Calculated properties

We ran r2SCAN+rVV10 on orthorhombic CdCsGdSe₃ in Cmcm and found that its VBM-referenced center of mass of the occupied Cd 4d partial DOS is -8.01 eV, its per-atom electron population of the occupied Se(4p) states is 4.9 and its VBM-referenced center of mass of the occupied Se 4p partial DOS is -1.55 eV.
We ran HSE on tetragonal Au₂InNi in P4/mmm and found that its density of states within about 0.2 eV of the Fermi energy is 0.413 states/eV per atom and its mean Fermi velocity ⟨vF⟩ is 7.348 10⁵ m/s.
We ran r2SCAN+U on orthorhombic CaMn₂O₆Y in Pmn2₁ and found that its magnetization is 0.76 T and its spin polarization ratio at the Fermi level is 100 %.
We ran r²SCAN on orthorhombic Hf₂Sn in Cmmm and found that its resistivity × MFP, worst axis is 21.1 ×10⁻¹⁶ Ω m².